* monoclinic MoW3ReS9Te [Cm]: rVV10 (remark: another spin order may be lower) net moment per formula unit 0.66 μB